* tetragonal YCo₂P₂ (#139), -2.4% biaxial strain parallel to (100): r2SCAN softest optical mode frequency at q = 0 (negative if unstable) 173.3 cm^-1
* Ba2LaFeO6 (Fm-3m): LC-ωPBE (remark: not the ground state) softest optical mode frequency at q = 0 (negative if unstable) 80.24 cm^-1
* tetragonal MgAuZn₂Se₄ (#121), biaxially strained by +2.4% in the (001) plane, cell otherwise fixed: PET-OMAD-S (machine-learned potential) softest optical mode frequency at q = 0 (negative if unstable) 39.89 cm^-1
* tetragonal AgAlSe₂ (#115), -0.75% biaxial strain parallel to (001): r2SCAN softest optical mode frequency at q = 0 (negative if unstable) 47.07 cm^-1, mean κ_lat (T = 300 K) 1.596 W/m-K, phonon thermal conductivity perpendicular to the c-axis at room temperature 1.921 W/m-K, c-axis lattice thermal conductivity at room temperature 0.944 W/m-K, direction-averaged lattice contribution to the thermal conductivity at room temperature with every element isotopically pure 1.603 W/m-K
* orthorhombic B₄AlP₃As₂ (#44): GFN1-xTB (tight binding) softest optical mode frequency at q = 0 (negative if unstable) 80.99 cm^-1
* L12 Pt₃Cd, lattice fixed to that of Pt₃In: HISS+SOC softest optical mode frequency at q = 0 (negative if unstable) 118.7 cm^-1
* tetragonal BeHg₄Se₅ (#82), +2% biaxial strain parallel to (001): PBEsol softest optical mode frequency at q = 0 (negative if unstable) 25.99 cm^-1
* K3AlP2 (Ibam), +1.6% biaxial strain in the (001) plane: PBEsol softest optical mode frequency at q = 0 (negative if unstable) 61.68 cm^-1
* orthorhombic InAlPSb (#25): PBEsol softest optical mode frequency at q = 0 (negative if unstable) 30.74 cm^-1
* tetragonal Ti₃Ir₂Pt (#123), +1.2% biaxial strain parallel to (001): HSE06 softest optical mode frequency at q = 0 (negative if unstable) 56.59 cm^-1
* orthorhombic Y₂Ni₂Ga (#71), -1.5% biaxial strain parallel to (001): PET-OMat-S (machine-learned potential) softest optical mode frequency at q = 0 (negative if unstable) 120.5 cm^-1
* BaNb3O8 (P21/m): SevenNet-0 (machine-learned potential) softest optical mode frequency at q = 0 (negative if unstable) -57.51 cm^-1